Formula & Space group & Case & Theory & Remark & Result & measured \\
\hline
TeO2 (110) [P41212] with a SrMg2As2 (0001) [P-3m1] overlayer & - & - & r2SCAN+rVV10 with HSE06 band edges & - & valence offset (film less substrate) 1.86 eV; conduction offset (film less substrate) -0.41 eV & - \\
2H-MoS2 & P63/mmc & P on Mo's site, in the growth that favours it most & r2SCAN+rVV10 with HSE06 band edges & - & formation energy with Fermi level in mid gap 2.80 eV & - \\
Cu2CdGeSe3S & Cm & - & r2SCAN meta-GGA & - & energy above hull 9 meV/atom; cohesive energy 3.35 eV/atom; density 5.43 g/cm³ & - \\
MgHgO2 & R-3m & -1% uniaxial strain along [1-100] & SCAN+rVV10 & - & calculated band gap 2.15 eV & - \\
gamma-phosphorus(V) nitride & - & -3% uniaxial strain along [100], other dimensions held & HSE06 hybrid DFT & - & calculated band gap 4.22 eV & P3N5 (amorphous): optical gap 5.1 eV (film, approximate value) \\
RhPdPt & Pmmn & - & r2SCAN meta-GGA & - & volume 14.6 Å³/atom & - \\
high-temperature clinopyroxene LiCrSi2O6 & - & - & r2SCAN+U and HSE06 & - & static permittivity 8.0 & - \\
Hf2VB6 & P6/mmm & - & r2SCAN meta-GGA & - & sizes of spin moments (with spin-orbit coupling, V) 0.89 μB & - \\
CaBi2ZrO6 & R3 & - & r2SCAN meta-GGA & - & strongest infrared line 283 cm-1; strongest infrared line's intensity 1766 km/mol; total infrared intensity 10725 km/mol; highest polar longitudinal frequency 649 cm-1 & - \\
C8H16CuIN2 & C2221 & - & r2SCAN+rVV10 shifted to the HSE06 gap & - & refractive index at 589 nm (along a) 1.75; refractive index at 589 nm (along b) 1.68; refractive index at 589 nm (along c) 1.67 & - \\
Ta2CoAl3 & R-3m & +0.5% uniaxial strain along [11-20] & HSE06 hybrid DFT & - & lowest optical phonon at the zone centre (negative if imaginary) 108.1 cm⁻¹ & - \\
Ag2RuF6 & C2/m & - & r2SCAN and HSE06 & has imaginary modes & highest polar longitudinal frequency 655 cm-1 & - \\
chalcopyrite zinc tin diarsenide & - & - & r2SCAN+D3(BJ)+SOC & - & energy of formation -0.25 eV/atom & formation enthalpy -58.6 kJ/mol \\
Ca6CuN & C2/m & - & r2SCAN+rVV10 & - & permittivity at 633 nm (ε1) -4.8; permittivity at 633 nm (ε2) 5.0 & - \\
K2GaH5 & P4/mmm & - & PET-OMat-S (machine-learned potential) & - & lowest optical phonon at the zone centre (negative if imaginary) -184.1 cm⁻¹ & - \\
Mn2SnGe & P1 & - & r2SCAN meta-GGA & - & density 7.05 g/cm³; energy above competing phases 54 meV/atom; cohesive energy 3.48 eV/atom; states at Fermi level 0.47 per eV per atom & - \\